Formula & Symmetry & Functional & Result \\
\hline
RbYSnBr6 & P312 & r²SCAN & unit cell volume (9 atoms) 361.4 Å³ \\
HfZrSi$_2$O$_8$ & P1 & PBE & unit cell volume 282.1 Å³; number of atoms in the cell 12; volume per atom 23.51 Å³ \\